crystal	symmetry	case	method	theoretical band gap E<sub>g</sub> [eV]
tetragonal Ag<sub>4</sub>SnSb	P4/mmm	+0.5% biaxial strain parallel to (110)	AM05	0.00
monoclinic KLiSnS<sub>2</sub>	C2/m	pressurized to 1 GPa	DD-RSH-CAM	3.06
PbGe3Si	Imm2	-	SOGGA	0.00
VCrNi8	P4/m	-2.4% biaxial strain in the (001) plane	HSE06	0.00
tetragonal BaCu<sub>2</sub>As<sub>2</sub>	P4/nmm	+1.2% [001]/[100] shear strain	r2SCAN	0.00
cubic K<sub>3</sub>SbO<sub>4</sub>	P-43n	(001) in-plane biaxial strain of -4.5%, no out-of-plane cell relaxation	HSE06	4.59
K3TaCl2F6	P-3m1	-	r2SCAN	4.31
rhombohedral BaEuAsI	R3m	-	r2SCAN+rVV10	0.00
tetragonal Na<sub>2</sub>CaTiO<sub>4</sub>	I-42m	-	HSE06	5.34
tetragonal Sc<sub>5</sub>Rh<sub>4</sub>Cu	P4/mmm	-	r2SCAN	0.00
Ag16Ga7Al8AsS32	I-4	-	r2SCANh	2.10
trigonal HgGeSe	P3m1	(11-20) slab, 5.9 Å thick film	r2SCAN	0.66